Simulation summary

1. BaCuGe (space group P$\bar{6}$m2): r2SCAN daylight through a 10 nm film 52 %, width of hyperbolic range 0.38 eV, mean interband ε2 from 800 to 2500 nm 20
2. CsAgZrSe$_2$S (space group P2$_1$/m): r2SCAN+rVV10 shifted to the HSE06 gap refractive index at long wavelengths 2.58, electronic permittivity 6.64, refractive index at 589 nm 2.99, birefringence at long wavelengths 0.274, birefringence at 589 nm 0.627, onset of direct absorption at 1 per μm 1.93 eV
3. CuTaO$_3$ (space group C2/m): r2SCAN shifted to the HSE06 gap onset of direct absorption at 1 per μm 2.93 eV, calculated onset above band gap 0.05 eV, direct absorption at 589 nm 0.00 per μm, efficiency of an ideal solar cell 0.5 μm thick by direct absorption 4.9 %
4. Nb2FePdSn2 (space group I-42d): r2SCAN + spin-orbit coupling (remark: The undoped crystal's own electrons and holes change the coefficient by 10 μV/K or more up to 10¹⁹ per cm³ at 600 K and up to 10²⁰ at 900 K, and the second set's often at heavier doping and lower temperature too. Those values, of which some even have their sign reversed, hang on the gap, and on giving electrons and holes the same relaxation time. HSE06 gives these bands a gap of 0.81 eV) undoped Seebeck coefficient (600 K) -119 μV/K, undoped Seebeck coefficient (900 K) -88 μV/K